First-principles data

Compound, Symmetry, Method, Remark, Result
Ba7B4S13, C2/c, HSEsol, -, total magnetic moment 0.00 μB/formula unit
MgZn2In9As3Se12, "P1, no. 1", r2SCAN+rVV10, -, total magnetic moment 0.00 μB per formula unit
TiV2NbO8, "Cmmm, no. 65", DFT (LDA), another spin order may be lower, total spin moment 2.95 μB/formula unit
Na2ZrS3, "Imm2, no. 44", DFT-r2SCAN, -, net magnetic moment per formula unit 0.00 μB